Boltzmann equation in the hybrid HSE06 predicts that tetragonal LaCuOS in #129 (temperature: 300) has a mean width of the phonons, as a share of their frequency, at 300 K by the Boltzmann equation in HSE06 of 8.24 %.